Simulation summary

At the a learned potential, on a structure that the potential relaxed and DFT didn't level, trigonal Au$_{8}$Ag$_{3}$PtZr$_{33}$C$_{30}$ [P$\bar{3}$, no. 147] shows a volume by a learned potential, on a structure that it relaxed and DFT didn't of 13.87 Å³ per atom, a formation energy by a learned potential, on a structure that it relaxed and DFT didn't of -0.868 eV per atom and an energy above rivals by a learned potential, on a structure that it relaxed and DFT didn't of 52 meV per atom.
According to a learned potential, on a structure that the potential relaxed and DFT didn't, monoclinic IrGd$_{4}$Te$_{3}$ [P2$_{1}$/m, no. 11] has a volume by a learned potential, on a structure that it relaxed and DFT didn't of 27.58 Å³ per atom, a formation energy by a learned potential, on a structure that it relaxed and DFT didn't of -1.395 eV per atom and an energy above rivals by a learned potential, on a structure that it relaxed and DFT didn't of 16 meV per atom.